Computed values

We ran PET-OMAD-S (machine-learned potential) on Hf4Zr3Ti3CuRh [R3m] (remark: doubtful: the cell and its end members may not have kept one structure) and found that its Hf4Zr3Ti3Rh2–Hf4Zr3Ti3Cu2 mixing energy (R-3m endmembers as reference) is -2.211 meV atom⁻¹.